Calculated properties

CaMg5Rh2 (Immm) by r2SCAN meta-GGA -> V/N 21.2 A^3/atom
PuRbSbO₆ (Imma) by r2SCAN shifted to the HSE06 gap -> a-axis refractive index at 589 nm 2.11, refractive index nb at 589 nm 2.16, n (E ∥ c, λ = 589 nm) 2.08
Nb₃TeI₇ (P3m1), point defect Vac_Te by r2SCAN+rVV10 with HSE06 band edges -> number of singly occupied orbitals in the +1 charge state 1, number of singly occupied orbitals in the 0 charge state 0.00, number of singly occupied orbitals in the -1 charge state 1
TaB₂(0001) [P6/mmm] contact on La₂O₂Se(0001) [P3̄m1] by r2SCAN+rVV10 with HSE06 band edges (remark: this method failed a lab check: a barrier's change between two metals on one substrate) -> electron barrier height 1.02 eV, hole barrier height 2.24 eV